Simulation summary

* Tl2Ce2PaS6 [C2/m]: r²SCAN+rVV10 unit-cell volume (Z = 2) 660.7 Å³
* (SeCl3)(SeO3Cl) [P3, No. 143]: r²SCAN+D4 unit-cell volume 239.3 Å³, number of formula units Z 1
* Ba2MnZn2As2O2 [I4/mmm, No. 139]: HSE06 hybrid DFT unit cell volume (18 atoms) 352.6 Å³
* YBi3O6 [R3c]: r2SCAN meta-GGA cell volume (hexagonal axes) 4123 Å³, number of formula units Z 24, volume per atom 17.18 Å³
* W2N [P6_3/mmc, No. 194]: OFR2 cell volume 72.49 Å³, number of formula units Z 2, volume per atom 12.08 Å³
* MgNi2P [Cmcm, No. 63]: r2SCAN meta-GGA cell volume 204.8 Å³, number of formula units Z 4
* Zn6S2Se3Te [P3m1, No. 156]: PET-MAD-S 1.6 (machine-learned potential) conventional cell volume (12 atoms) 271.2 Å³, volume per atom 22.60 Å³
* wurtzite AlN [P6_3mc, No. 186]: HSE06 hybrid DFT volume of the conventional unit cell 41.44 Å³, number of formula units Z 2, volume per atom 10.36 Å³
* YNbInC [P63mc]: SevenNet-0 (machine-learned potential) unit-cell volume 148.7 Å³, number of atoms in the cell 8
* Ti6Ru2CoNiCu2 [I4mm, No. 107]: PET-OMat-S (machine-learned potential) conventional cell volume 340.7 Å³, number of formula units Z 2
* ScPd2Zn3 [P6/mmm, No. 191]: DFT (PBEsol) unit cell volume 94.37 Å³, number of formula units Z 1, volume per atom 15.73 Å³
* Sc5Nb2O12 [C2/m]: r²SCAN+D3(BJ) volume of the unit cell (38 atoms) 435.2 Å³
* Ta2C [P-31m, No. 162]: MACE-MPA-0 (machine-learned potential) unit cell volume 124.9 Å³, number of atoms in the cell 9
* chalcopyrite MgSiP2 [I-42d]: DFT (PBEsol) volume of the unit cell 331.4 Å³, number of atoms in the cell 16
* ZnIn2SiP4 [I-42m]: r²SCAN+SOC unit-cell volume (16 atoms) 354.7 Å³, volume per atom 22.17 Å³
* NaPt6Zn5 [I4/mmm, No. 139]: r2SCAN meta-GGA conventional cell volume (24 atoms) 348.5 Å³
* K2Zn6O7 [P4_2/mnm, No. 136]: r2SCAN meta-GGA cell volume 388.8 Å³, number of formula units Z 2, volume per atom 12.96 Å³
* AuGaO2 [P6_3/mmc, No. 194]: r2SCAN meta-GGA cell volume V 96.24 Å³, number of formula units Z 2, volume per atom 12.03 Å³
* HgCd5S4Te2 [P3m1]: PBEsol+D3(BJ) volume of the conventional unit cell (12 atoms) 320.8 Å³
* MoPt7 [P-6m2, No. 187]: HISS unit-cell volume 119.9 Å³, number of atoms in the cell 8
* La2CoIrGe2 [P-4m2, No. 115]: r²SCAN+rVV10 volume of the conventional unit cell 127.8 Å³, number of atoms in the cell 6, volume per atom 21.30 Å³
* BiSb3S2Se2Te2 [Cm, No. 8]: r²SCAN+D3(BJ) cell volume 571.4 Å³, number of formula units Z 2, volume per atom 28.57 Å³
* CsBrF6 [R-3, No. 148]: r²SCAN+rVV10 unit cell volume (hexagonal axes, Z = 3) 407.5 Å³
* ZrGeO4 [P2/c, No. 13]: rigid-ion Morse (force field) cell volume 146.5 Å³, number of formula units Z 2